SrGe2Se3 [P-3m1] was studied in HSE06, where its unit-cell volume equals 150.9 Å³ and its number of formula units Z equals 1.